YScTe3Se (space group P-1, No. 2), temperature: 600, bands: hse06, carriers: electrons, doping: 19 / AMSET without the carriers' screening of phonons (r²SCAN's bands fitted to HSE06's, with spin-orbit coupling) / S (AMSET, ne = 10¹⁹ cm⁻³, T = 600 K) -404 μV/K / peak n-type thermoelectric power factor S²σ at 600 K from AMSET 23.4 μW/(cm K²) / peak n-type thermoelectric power factor S²σ at 600 K along the most favorable axis, from AMSET 69.7 μW/(cm K²) / ratio of the maximum n-type power factor along the best axis to the worst-axis power factor at the same carrier concentration (AMSET, 600 K) 444.1 / peak n-type ZT at 600 K with an assumed lattice thermal conductivity 0.90